Calculations on Ta2Pt9Ni (P4/mmm) with DFT-LDA yield a magnetic moment of 0.48 μB per formula unit.
Calculations on RbMn2Te4 (P2/m) with r2SCAN meta-GGA (remark: the magnetic order is undecided) yield a magnetic moment of 7.04 μB per formula unit.